Computed values

According to r2SCAN+rVV10, monoclinic NbO2Cl (P21/m, #11) has a magnetic moment per formula unit of 0.00 μB.
At the r2SCAN+rVV10 level, monoclinic Ag2AsSe3 (P21/c, #14) shows a magnetic moment per formula unit of 0.00 μB.
According to r2SCAN+rVV10, Bi2ZnO4 (Cc) has a magnetic moment per formula unit of 0.00 μB.
According to PBEsol, orthorhombic VPd3Au2 (Cmmm, #65) (remark: not the ground state) has a magnetic moment per formula unit of 1.3 μB.
At the r2SCAN level, monoclinic Ca3Pt7Si4 (C2/m, #12) shows a magnetic moment per formula unit of 0.00 μB.
According to r2SCAN, monoclinic CoV2O6 (C2, #5) has a magnetic moment per formula unit of 0.00 μB.
According to r2SCAN, tetragonal ZnIr2Te2Se2 (I41md, #109) has a magnetic moment per formula unit of 0.00 μB.
According to HSE06+D3(BJ), 2H-VTe2 (remark: other calculations of this phase find no net moment) has a magnetic moment per formula unit of 0.99 μB.
At the r2SCAN level, hexagonal La2AlI3 (P-6m2, #187) (remark: the magnetic order is undecided) shows a magnetic moment per formula unit of 1.15 μB.
At the r2SCAN level, Gd2WO6 (P212121) (remark: the magnetic order is undecided) shows a magnetic moment per formula unit of 0.00 μB.
According to r2SCAN, orthorhombic EuSiO3 (P212121, #19) has a magnetic moment per formula unit of 7.0 μB.
According to PBEsol, orthorhombic CaCu3O4 (Cmmm, #65) has a magnetic moment per formula unit of 0.29 μB.
At the r2SCAN+rVV10 level, Tl2SiS4 (P-1) shows a magnetic moment per formula unit of 0.00 μB.
According to r2SCAN+rVV10, monoclinic CuNiCoSnS4 (Cm, #8) has a magnetic moment per formula unit of 0.00 μB.
According to HSE06+D3(BJ), monoclinic Mo2W2ReS9Te (Cm, #8) (remark: another spin order may be lower) has a magnetic moment per formula unit of 1.00 μB.
At the r2SCAN level, monoclinic CrMn6Ga3 (P21/m, #11) shows a magnetic moment per formula unit of 11.20 μB.
According to r2SCAN+U+rVV10, tetragonal K3MnCl5 (I4/mcm, #140) has a magnetic moment per formula unit of 0.00 μB.
At the r2SCAN+rVV10 level, orthorhombic Ba(IO3)2 (Pbcn, #60) shows a magnetic moment per formula unit of 0.00 μB.
At the r2SCAN+rVV10 level, orthorhombic Li3InCl6 (Fmmm, #69) shows a magnetic moment per formula unit of 0.00 μB.
At the r2SCAN level, LiCo3Ga4 (Pmmm) shows a magnetic moment per formula unit of 0.00 μB.
At the r2SCAN+rVV10 level, monoclinic NiTi2S4 (C2/m, #12) shows a magnetic moment per formula unit of 0.20 μB.
According to r2SCAN, cubic Ni2AlSi3 (Pn-3m, #224) has a magnetic moment per formula unit of 0.00 μB.
According to r2SCAN, cubic CaHf3N4 (Pm-3m, #221) has a magnetic moment per formula unit of 0.00 μB.
At the r2SCAN+rVV10 level, Nb5CrMn4 (P4/mmm) shows a magnetic moment per formula unit of 0.80 μB.